First-principles data

crystal & space group & functional & result \\
\hline
beta-GeSe2 & P21/c & optB86b-vdW & cell volume 1394 Å³; number of atoms in the cell 48 \\
Zr2BeSi3 & P-6m2 & DFT (r2SCAN) & cell volume (Z = 1) 93.00 Å³ \\
B$_2$TeS$_2$ & No. 63 & r2SCAN+rVV10 & cell volume (Z = 4) 503.0 Å³ \\
fluorite-type BaF$_2$ & - & SevenNet-0 (machine-learned potential) & cell volume 247.0 Å³; number of atoms in the cell 12 \\
LaY$_2$Ge$_6$ & No. 71 & DFT (r2SCAN) & cell volume (18 atoms) 400.0 Å³ \\
Ta$_3$Mo$_{13}$ & No. 221 & hybrid DFT (HSE06) & cell volume 252.6 Å³; number of formula units Z 1 \\
BiCePd$_{6}$ & Fm$\bar{3}$m & DFT-PBE & cell volume (32 atoms) 573.1 Å³; volume per atom 17.91 Å³ \\
TlAlBi2 & P4/mmm & DFT-PBEsol & cell volume (4 atoms) 110.1 Å³ \\
Pd7SnP2 & Fmmm & PET-OMat-S (machine-learned potential) & cell volume 634.8 Å³; number of atoms in the cell 40; volume per atom 15.87 Å³ \\
Y$_2$RuIrGa & No. 44 & DFT (r2SCAN) & cell volume 200.1 Å³; number of atoms in the cell 10 \\
LaY$_2$Mg & No. 166 & DFT (r2SCAN) & cell volume (hexagonal axes) 383.2 Å³; number of atoms in the cell 12; volume per atom 31.93 Å³ \\
RhIrPt$_2$ & No. 119 & DFT (r2SCAN) & cell volume 116.7 Å³; number of formula units Z 2; volume per atom 14.59 Å³ \\